First-principles data

r2SCAN meta-GGA run on Ta4FeNi in I422 finished: lightness in the CIE L*a*b* color space = 81, color coordinate a* = 0.00, CIE b* = 1, C* = 1